Simulation summary

Calculations on Co incorporated on the Pt sublattice (CoPt) (next to 6 Pt and 6 Rh) in Rh₂Pt₇ (#162) (substituted fraction x = 1/21) with GGA-PBEsol (remark: doubtful: the cells may be in different spin or electronic states, so their differences needn't come from the stated change) yield a substitutional energy of 0.02 eV.
With r²SCAN, we obtain for Sr₂PdAuIn₄ (#38) a B_0 of 52 GPa.
Calculations on Pd₄Si (#43) with r²SCAN yield an imaginary part of the interband dielectric function at 3 eV of 11 and an imaginary part of the interband dielectric function at 5 eV of 5.2.
With r²SCAN, we obtain for the ScCo₂(101̄0) surface (#194) (12.4 Å slab) a magnetic moment of 0.85 Bohr magnetons per atom.